{"formula": "CoMoIrRh", "sg": "Pmmm", "xc": "OFR2", "volume of the conventional unit cell [Å³]": 52.84, "number of formula units Z": 1}
{"formula": "YAg2", "sg": "I4/mmm", "xc": "PET-OMAD-S (machine-learned potential)", "volume of the conventional unit cell [Å³]": 122.9, "number of atoms in the cell": 6}
{"formula": "NbMoAl10", "sg": "P312", "xc": "PBEsol", "volume of the conventional unit cell (Z = 1) [Å³]": 187.4, "volume per atom [Å³]": 15.62}
{"formula": "Ti3V3Al2C4", "sg": "P-3m1", "xc": "r2SCAN", "volume of the conventional unit cell [Å³]": 140.5, "number of atoms in the cell": 12}
{"formula": "1T-hafnium(IV) selenide", "xc": "rev-vdW-DF2", "volume of the conventional unit cell [Å³]": 75.28, "number of atoms in the cell": 3}
{"formula": "Sb4SeS3Te2", "sg": "Pm", "xc": "r²SCAN+D4", "volume of the conventional unit cell [Å³]": 281.5, "number of formula units Z": 1, "volume per atom [Å³]": 28.15}
{"formula": "CsLiCu2Br4", "sg": "I222", "xc": "HSE06", "volume of the conventional unit cell (16 atoms) [Å³]": 545.4}
{"formula": "Tl2MgCl2F2", "sg": "I4/mmm", "xc": "r²SCAN+rVV10", "volume of the conventional unit cell [Å³]": 286.6, "number of atoms in the cell": 14}
{"formula": "CoMnSe2", "sg": "R3m", "xc": "HSE06+D3", "volume of the conventional unit cell (hexagonal axes) [Å³]": 275.5, "number of atoms in the cell": 12}
{"formula": "Al4N2PAs", "sg": "Imm2", "xc": "LDA", "volume of the conventional unit cell (Z = 2) [Å³]": 303.3}
{"formula": "ZrMnIrGe", "sg": "F-43m", "xc": "LDA", "volume of the conventional unit cell (16 atoms) [Å³]": 227.9}
{"formula": "Sc2Ge2O7 (scandium digermanate)", "sg": "Fd-3m", "xc": "r²SCAN+rVV10", "volume of the conventional unit cell (88 atoms) [Å³]": 880.9, "volume per atom [Å³]": 10.01}